crystal & symmetry & method & result \\
\hline
SnSiC$_2$ & P-6m2, no. 187 & DFT (LDA) & unit cell volume 64.59 Å³; number of formula units Z 1 \\
Ti$_2$SnGeO$_8$ & Cmmm, no. 65 & vdW-DF3-opt2 & unit cell volume 257.7 Å³; number of formula units Z 2 \\
lead erbium bismuth oxide (PbErBiO$_4$) & P4$_2$/m, no. 84 & DFT-r2SCAN & unit cell volume (Z = 4) 536.8 Å³ \\
intermetallic WNi$_4$ & R-3m, no. 166 & PET-OMat-S (machine-learned potential) & unit cell volume (hexagonal axes) 182.2 Å³; number of formula units Z 3 \\
CrTi2N3 & C2/m & DFT-r2SCAN & unit cell volume (24 atoms) 223.0 Å³ \\
WMoTe4 & Pmn21 & PBE+D3(BJ) & unit cell volume 294.9 Å³; number of atoms in the cell 12 \\
NbW2B4 & Immm & DFT-r2SCAN & unit cell volume (Z = 2) 137.8 Å³ \\
PbSiCSn & R3m, no. 160 & TM & unit cell volume (hexagonal axes, Z = 3) 258.7 Å³ \\
lanthanum copper antimonide (La$_3$Cu$_2$Sb$_4$) & I-42d, no. 122 & DFT-r2SCAN & unit cell volume 954.4 Å³; number of atoms in the cell 36 \\
Cs2RbScF6 & Fm-3m & DFT-r2SCAN & unit cell volume (40 atoms) 823.2 Å³; volume per atom 20.58 Å³ \\
Mn4FeSb5 & C2/m & DFT-r2SCAN & unit cell volume 840.4 Å³; number of formula units Z 4 \\
Na2Sr4CuZn3AlSi5 & R3m & r²SCAN+rVV10 & unit cell volume (hexagonal axes, 48 atoms) 1094 Å³ \\